DFT results

Calculations on Pt(111) on hexagonal Si3N4(0001) with r2SCAN+rVV10 with HSE06 band edges (remark: this method failed a lab check: a barrier's change between two metals on one substrate) yield an electron Schottky barrier of 4.65 eV and a hole Schottky barrier of 1.14 eV. With r2SCAN, we obtain for Ag6ZnSn [Amm2] a Sn 5p orbital occupancy per atom of 3.4 and a band center ε_5p − EF of occupied Sn states of -3.52 eV. With r2SCAN+rVV10, we obtain for La6SbS4 [Cmcm] a La 5d orbital occupancy per atom of 2.1, a band center ε_5d − EF of occupied La states of -2.71 eV, a La 4f orbital occupancy per atom of 0.2, a band center ε_4f − EF of occupied La states of -2.27 eV, a Sb 5s orbital occupancy per atom of 1.5 and a band center ε_5s − EF of occupied Sb states of -9.36 eV. Calculations on MoO [Pm-3m] with r2SCAN yield a crystal density of 7.98 g/cm3, an energy above the convex hull of competing phases of 189 meV per atom, a cohesive energy (E_coh) of 5.63 eV atom⁻¹ and a density of states at the Fermi level of 0.79 per eV per atom.